| compound | method | interlayer binding energy [meV Å⁻²] | d_int [angstrom] | interfacial dipole [eV] |
|---|---|---|---|---|
| bilayer with BiOCl on top of ZnPS3 | r²SCAN+rVV10 | 12.4 | 3.36 | -0.0150 |